First-principles data

Crystal; Method; Remark; Result
film of Ti0.6Ga0.4O1.8 on GaN; r2SCAN with hybrid band edges; "a learned potential made the glass; this method failed a lab check: barrier for electrons"; CBO (Ti0.6Ga0.4O1.8 minus GaN) 1.037 eV
Ca(111) (Fm-3m)/BaSiO3(001) (P212121) Schottky contact; r2SCAN+rVV10 with HSE06 band edges; this method failed a lab check: a barrier's change between two metals on one substrate; "electron Schottky barrier 1.11 eV; hole Schottky barrier 5.35 eV"
film of La0.6Si0.4O1.03N0.44 on GaN; r2SCAN with hybrid band edges; "a learned potential made the glass; this method failed a lab check: barrier for electrons"; CBO (La0.6Si0.4O1.03N0.44 minus GaN) 1.692 eV
Mo(100) (Im-3m)/ZrO2(100) (Pca21) Schottky contact; r2SCAN+rVV10 with HSE06 band edges; this method failed a lab check: a barrier's change between two metals on one substrate; "electron Schottky barrier 1.49 eV; hole Schottky barrier 4.01 eV"
ScPd2Ga on a c-BN(110) substrate; r2SCAN with HSE06 band edges; this method failed its lab check; "electron Schottky barrier 2.74 eV; hole Schottky barrier 3.04 eV"
Sb(0001) on a LaPO4(001) substrate; r2SCAN+rVV10 with HSE06 band edges; -; electron Schottky barrier 3.28 eV
MgEr on a GaN(0001) substrate; r2SCAN with HSE06 band edges; "this method failed its lab check; 4f levels left out"; "electron Schottky barrier 0.25 eV; hole Schottky barrier 2.90 eV"
Pt5Se4(001) (P21/c)/LaInO3(100) (Pnma) Schottky contact; r2SCAN+rVV10 with HSE06 band edges; this method failed a lab check: a barrier's change between two metals on one substrate; "electron Schottky barrier 2.06 eV; hole Schottky barrier 2.29 eV"